Compound, Symmetry, Case, Theory, Remark, Result
wurtzite GaP, P63mc, "C on P's site, in the growth that favours it most", r2SCAN with HSE06 band edges, -, formation energy with the Fermi level at midgap 1.17 eV
PdAgNaF6, P-31c, -, r2SCAN, -, sodium electric field gradient (Vzz) 0.63 ×10²¹ V/m²; ηQ(Na) 0.00; Na quadrupolar coupling constant CQ (absolute value) 1.57 MHz; highest ν_NQR(Na) 0.787 MHz; silver electric field gradient (Vzz) -0.06 ×10²¹ V/m²; ηQ(Ag) 0.00
Cu3EuBa2O7, Pmmm, -, r2SCAN, -, theoretical E_gap 0.00 eV
C18H10BF2N3, P-1, -, r2SCAN+rVV10, -, electron DOS effective mass 2.9 m0; effective DOS Nc (T = 300 K) 1.2e+20 cm^-3; energy difference between the first and second conduction bands 0.41 eV; effective mass of holes 3.3 m0; mdh* 5.6 m0; VB effective density of states at 300 K 3.3e+20 cm^-3
Nb3P, I-4, -, PBEsol, -, resistivity of a square wire of width 8 nm at 300 K 252.9 μΩ·cm
AlCu11La, C2/m, -, r2SCAN, -, mean atomic volume 13.6 Å³ per atom
"Zr–Ta–O glass (25.1 at.% Zr, 7.1 at.% Ta and 67.8 at.% O)", -, -, r2SCAN+rVV10, a learned potential made the glass, average Born dynamical charge of oxygen -2.57 e; average Born dynamical charge of tantalum 6.00 e; average Born dynamical charge of zirconium 5.26 e
LaSrSi4N7, P63mc, -, r2SCAN, -, electron DOS effective mass 0.44 m0; effective DOS Nc (T = 300 K) 7.4e+18 cm^-3; energy difference between the first and second conduction bands 0.60 eV; effective mass of holes 2.2 m0; mdh* 4.8 m0; VB effective density of states at 300 K 2.7e+20 cm^-3